Computed values

Calculations on tetragonal carbon ditelluride in P4_2/mnm, tetragonal with r2SCAN+rVV10 yield a hole effective mass (harmonic mean over directions) of 0.483 mₑ.